Simulation summary

La2InGaO6 (#14), T = 300 K
functional: r2SCAN
percentage ratio of third-order to harmonic forces under classical thermal sampling: 16
% of heat-carrying phonon scattering from 4ph processes: 6
percentage of κ_lat carried by phonon coherences: 12

Sr2InSbO6 (Fm-3m), 121Sb Mössbauer spectrum
functional: r2SCAN
δ_IS (Sb, rel. to InSb): 8.90 mm/s
antimony nuclear quadrupole coupling e²Qq: 0.00 mm/s

Ti4CN3 (#166)
functional: r2SCAN
cell volume per atom: 9.6 A^3/atom

cryolite-type Na3MnF6
functional: r2SCAN+U
effective valence band density of states (300 K): 2e+21 cm⁻³
E(VB) − E(VB−1) in the spin channel of the valence-band maximum: 0.00 eV
separation of the valence-band edges of the two spin channels: 2.19 eV

Cs4U3Mo3O20 (#1)
functional: r2SCAN
E_hull: 0.0 meV per atom
atomization energy per atom: 5.79 eV atom⁻¹
crystal density: 5.34 g/cc
energy of formation including the spin-orbit interaction: -2.713 eV atom⁻¹

CsCdP3O9 (#62), cesium antisite on the cadmium site (Cs_Cd), in the growth limit that most favours this defect
functional: r2SCAN with HSE06 band edges
remark: further charges may be stable
formation energy (charge 0, Fermi level at VBM): 2.74 eV
formation energy (charge -1, Fermi level at VBM): 4.59 eV

CsCeGeSe4 (P21)
functional: HSE06
calculated min. direct gap: 2.63 eV

Gd6IrO12 (#148), neutral iridium monovacancy (V_Ir), Ir-rich
functional: r2SCAN
formation energy without structural relaxation: 12.24 eV
Δμ_tot: 1 μB

VFeCoZn (#216)
functional: r2SCAN
L* (CIELAB colour): 81
CIELAB a*: -2
b*: -5
chroma C*: 5

AlAs0.875Sb0.125/In0.1875Al0.8125As heterojunction on a (001) AlAs substrate
functional: HSE06 with spin–orbit coupling
conduction band offset ΔE_c (positive if lower in AlAs0.875Sb0.125): 0.104 eV
valence band offset ΔE_v (positive if lower in In0.1875Al0.8125As): 0.119 eV
calculated band gap of AlAs0.875Sb0.125: 1.65 eV
calculated band gap of In0.1875Al0.8125As: 1.87 eV

PbUO4 (Pbcm)
functional: HSE06
ΔE_f: -2.61 eV atom⁻¹

Ra2FeThO6 (#225)
functional: r2SCAN+U
unsigned on-site spin magnetic moment (Fe, w/ SOC): 3.72 μB
net spin magnetic moment including spin–orbit interaction: 4.03 μB per formula unit

Ba2IrO4 (#139), (001) in-plane biaxial strain of +2%
functional: HSE06
cell volume per atom: 15.6 A^3/atom

SrZnSi (#194)
functional: TASK
calculated band gap: 0.00 eV

Ta3Al3C (#227)
functional: r2SCAN
plasma frequency: 2.87 eV
Fermi velocity v_F (rms): 3.33 ×10⁵ m/s
electrical resistivity times electron MFP: 20.8 ×10⁻¹⁶ Ω m²

double perovskite La2MgTiO6, valence-band holes
functional: r2SCAN with spin–orbit coupling
thermoelectric power at 900 K and a carrier density of 1e+18 cm⁻³: 847 uV/K
thermoelectric power at 900 K and a carrier density of 1e+19 cm⁻³: 649 uV/K
thermoelectric power at 900 K and a carrier density of 1e+20 cm⁻³: 451 uV/K
thermoelectric power at 900 K and a carrier density of 1e+21 cm⁻³: 259 uV/K